DFT results

We ran r²SCAN+rVV10 with HSE06 band edges on rhombohedral GaF₃(101̄4) deposited on cubic SrTiO₃(110) and found that its VBO (film relative to the substrate) is -3.41 eV and its CBO (film relative to the substrate) is 1.01 eV.
When tetragonal GeO₂(110) deposited on cubic ZnSe(110) is calculated with r²SCAN+rVV10 with HSE06 band edges, the VBO (film relative to the substrate) is -3.65 eV and the CBO (film relative to the substrate) is -2.24 eV.